First-principles data

- Be4Si2C5 (P-3m1): r2SCAN bulk modulus 203 GPa